Simulation summary

1. GaCr₅S₈ in Cm: r2SCAN energy above hull 63 meV/atom, cohesive energy 4.08 eV/atom, density 3.76 g/cm³
2. YAc(AsO₄)₂ in I-4: r2SCAN energy above hull 56 meV/atom, cohesive energy 5.59 eV/atom, density 6.32 g/cm³, formation energy with spin-orbit coupling -2.577 eV/atom
3. CsPu(AsO₄)₂ in P-3: r2SCAN+U energy above hull 31 meV/atom, density 4.82 g/cm³
4. RbK2YF6 in P21/c: r2SCAN energy above hull 28 meV/atom, cohesive energy 4.75 eV/atom, density 3.12 g/cm³